Nb3Mo3PbGe [R3]; PET-OMAD-S (machine-learned potential) (remark: without LO-TO splitting); highest zone-center phonon: 234 cm-1
SnV4O12 [#5], Cr-on-vanadium substitution; r2SCAN, against HSE06's band edges; defect's donor level, below the conduction-band bottom: 1.93 eV; defect's acceptor level, above the valence-band top: 3.37 eV; defect's deepest level, from the nearer band edge: 1.93 eV; peak of the defect's emission: 1.44 eV; defect's classical barrier to capture: 0.59 eV
BaAl(BO3)F2 [P-62c], Mg on Al's site; r2SCAN with HSE06 band edges; transition level above valence band (0/-1): 2.21 eV; transition level below conduction band (0/-1): 6.09 eV
K6ZnF12 [#148]; r2SCAN meta-GGA; field gradient Vzz (K): 1.54 ×10²¹ V/m²; field gradient's asymmetry (K): 0.97; quadrupole coupling size (K): 2.25 MHz; highest NQR line (K): 1.29 MHz; field gradient Vzz (Zn): 0.65 ×10²¹ V/m²; field gradient's asymmetry (Zn): 0.00
NaCd2InSeS3 [#8]; r2SCAN meta-GGA; hole mass (harmonic mean over directions): 0.493 m_e; highest zone-centre vibration of the computed cell: 311.5 cm⁻¹; energy of mixing from NaCd2InS4 and NaCd2InSe4 in the I-42m structure: 1.800 meV/atom
Pt6In2H [Fm-3m]; r2SCAN meta-GGA; permittivity at 633 nm (ε1): -6.1; permittivity at 633 nm (ε2): 53
MgYCuZn [F-43m]; r2SCAN meta-GGA; lowest optical phonon at the zone centre (negative if imaginary): 97.59 cm⁻¹
Na2AgPdF6 [#1]; r2SCAN meta-GGA; magnetisation: 0.082 T
Ce(H2PO2)3·H2O [#2]; r2SCAN+rVV10; elastic constant (C11): 70.8 GPa; elastic constant (C12): 15.9 GPa; elastic constant (C13): 11.2 GPa; elastic constant (C22): 45.0 GPa; elastic constant (C23): 15.3 GPa; elastic constant (C33): 49.0 GPa
glassy O0.5714In0.1429Ga0.1429Zn0.1429, Y-on-In substitution, mean over sites; r2SCAN meta-GGA (remark: the same calculation in HSE06 failed its lab check; a learned potential made the glass); transition level above valence band (+1/0): -0.14 eV
Sb2Se2S [#160]; rev-vdW-DF2; volume: 26 Å³/atom
HoPtGa [#62]; r2SCAN meta-GGA; plasma frequency: 4.21 eV; rms Fermi velocity: 5.20 ×10⁵ m/s; resistivity times mean free path: 15.2 ×10⁻¹⁶ Ω m²; lowest plasma frequency: 3.48 eV; highest plasma frequency: 4.65 eV; resistivity times mean free path along best axis: 12.1 ×10⁻¹⁶ Ω m²
ScAuS2 [P3m1]; HISS+SOC; lowest optical phonon at the zone centre (negative if imaginary): -82.61 cm⁻¹
HfPd6Zn [#123]; r2SCAN meta-GGA; states at Fermi level with spin-orbit coupling: 0.62 per eV per atom
CaAu11Si [#12]; r2SCAN meta-GGA; electrons per atom (filled shells, Au 5d): 9.7; band centre from the Fermi level (filled shells, Au 5d): -4.56 eV; electrons per atom (filled shells, Si 3p): 3.1; band centre from the Fermi level (filled shells, Si 3p): -4.70 eV
Ti2Ag [#139]; RPBE; lattice constant a: 2.973 Å; lattice constant c: 12.166 Å [expt.: a = 2.96, c = 11.85 Å (MoSi2 type (C11b), converted to the accepted unit cell)]